Simulation summary

| Formula | Symmetry | Theory | Rms displacement along one axis (C, 0 K) [pm] | Rms displacement along one axis (C, 300 K) [pm] | Rms displacement along one axis (O, 0 K) [pm] | Rms displacement along one axis (O, 300 K) [pm] | Rms displacement along one axis (Al, 0 K) [pm] | Rms displacement along one axis (Al, 300 K) [pm] |
|---|---|---|---|---|---|---|---|---|
| hexagonal AlScCO | P6_3mc | DFT-r2SCAN | 5.1 | 6.1 | 5.2 | 6.6 | 4.3 | 5.8 |